[r2SCAN+rVV10] Rb3UPu2S6 in C2/m: a-axis hole effective mass = 2.7 m_0, effective mass of holes in the b direction = 3.4 m_0
[r2SCAN+rVV10] cubic FeSi(100) deposited on rhombohedral AgScO2(01-12): work of separation = 1.80 J/m^2, d_min (film–substrate) = 1.74 angstrom, interface dipole = 0.768 eV
[r2SCAN] cubic TcRbN2 in Fd-3m: calculated VBM–CBM gap = 0.00 eV
[r2SCAN] hexagonal Sn3La5Ca in P6_3/mcm: density of electronic states at εF = 0.56 per eV per atom
[r2SCAN] orthorhombic Ag2Sc7Te2 in Imm2: magnetic moment per atom = 0.22 Bohr magnetons per atom
[r2SCAN] triclinic Hf7CeO16 in P-1: effective hole mass along a direction tilted 45° from the normal to the b–c plane = 1.9 m_0, valence-band hole effective mass at an angle of 41° to the reciprocal axis c* = 2.5 m_0, mh* (45° from b*) = 31 m_0
[r2SCAN+rVV10] BaSrSb2 in Cm: reflectance at a wavelength of 450 nm = 36 %, reflectance at a wavelength of 550 nm = 34 %, reflectance at a wavelength of 633 nm = 33 %, reflectance at a wavelength of 650 nm = 33 %
[r2SCAN+rVV10] orthorhombic Ga4InS7 in Pmn2_1: K0 = 28 GPa
[r2SCAN] orthorhombic PtCs2F2Br2 in Pmm2: formation enthalpy = -1.88 eV/atom
[r2SCAN with spin–orbit coupling] rhombohedral RhBaF6 in R-3: magnetic anisotropy constant K = -6.47 MJ/m³, MCA energy = -5.1 meV per magnetic atom, μ₀M_spin = 0.09 T
[r2SCAN+rVV10 with HSE06 band edges] tetragonal Zn2CdMgSe4 in I-42m, substitutional N impurity at the Se site (NSe), in the growth environment that most promotes this defect (remark: further charges may be stable): defect formation energy at the valence band maximum (q = +1) = 3.51 eV, defect formation energy at the valence band maximum (q = 0) = 2.99 eV, defect formation energy at the valence band maximum (q = -1) = 3.33 eV
[HISS] cubic RhRb3H6(110) slab in Fm-3m, film thickness 6.1 Å: calculated minimum vertical band gap = 3.523 eV